First-principles data

Calculations on La2FeCoSi2 (space group P-4m2) with r²SCAN yield a mean field temperature of 634 K, a Curie Weiss temperature of -1030 K and a magnon bandwidth of 605 meV. Calculations on SrRh3Sn2 (space group P6/mmm) with r²SCAN yield a computed band gap of 0.0 eV. With r²SCAN, we obtain for Mn3GeN (space group I4/mcm) an absorption of a small sphere in water (400 to 700 nm) of 16 μm²/μm³ and an absorption of a small sphere in water (700 to 1350 nm) of 5.6 μm²/μm³. Calculations on the C–F complex (C_O–F_O) in β-Ga2O3 (space group #12) with HSE06 (remark: C_O–F_O(+6) may not be converged; C_O–F_O(+5) may not be converged) yield a transition level above valence band (+6/+5) of 0.47 eV and a transition level below conduction band (+6/+5) of 3.71 eV. Calculations on n-type carriers in SrBi2O4 (space group #166) with HSE06 + spin-orbit coupling yield a highest power factor over relaxation time (300 K) of 19 ×10¹⁰ W/(m K² s), a highest power factor over relaxation time (600 K) of 36 ×10¹⁰ W/(m K² s) and a highest power factor over relaxation time (900 K) of 46 ×10¹⁰ W/(m K² s). Calculations on BeZn3TeS3 (space group #160) with r²SCAN yield an energy of formation of -0.8 eV/atom. Calculations on a two-dimensional structure of alpha-GeS (4-layer-thick film) with rev-vdW-DF2 yield a cleavage energy of 0.5 J/m2. With PBEsol+DMFT, we obtain for HgCrF6 (space group R-3) a computed band gap of 0.9 eV. With r²SCAN, we obtain for BaAsSe2 (space group #5) (remark: signs depend on the cell's orientation) a second-harmonic coefficient (d16) of -47.6 pm/V, a second-harmonic coefficient (d14) of 11.6 pm/V, a second-harmonic coefficient (d22) of 3.33 pm/V and a second-harmonic coefficient (d23) of -0.42 pm/V. With r²SCAN, we obtain for SrLa3MgAlO8 (space group Amm2) a lattice thermal conductivity along a at 300 K by the Boltzmann equation in r2SCAN of 2.66 W/(m K), a lattice thermal conductivity along b at 300 K by the Boltzmann equation in r2SCAN of 2.76 W/(m K), a lattice thermal conductivity along c at 300 K by the Boltzmann equation in r2SCAN of 2.05 W/(m K), a free path beyond which half of the heat is carried at 300 K by the Boltzmann equation in r2SCAN of 6.5 nm, a mean lattice thermal conductivity with one isotope of each element at 300 K by the Boltzmann equation in r2SCAN of 2.50 W/(m K) and a share of the heat-carrying phonons' scattering that is by four-phonon collisions at 300 K by the Boltzmann equation in r2SCAN of 21.8 %. With r2SCAN+U, we obtain for Ni6(P3O10)(P2O7)2 (space group #11) an energy of formation of -2.1 eV/atom. With PET-MAD-S 1.6 (machine-learned potential), we obtain for Rb2PdF3Cl (space group Amm2) a lowest optical phonon at the zone centre (negative if imaginary) of 67.74 cm⁻¹. With r²SCAN, we obtain for HfRe2 (space group #194) an energy of formation of -0.4 eV/atom. With r2SCAN+rVV10 with HSE06 band edges, we obtain for 1L-GeSe on an iridium ditelluride electrode (remark: this method failed a lab check: a barrier's change between two contacts, against spectra) an electron barrier of 1.513 eV and a hole barrier of 0.357 eV. Calculations on CAl4Cl6O (space group #160) (at a pressure of 1 GPa) with rVV10 (remark: doubtful) yield a mean electron mass of 1.54 m_e. With r2SCAN+rVV10, we obtain for In5Sb6 (space group #164) a shear modulus of 15 GPa and a Young's modulus of 41 GPa.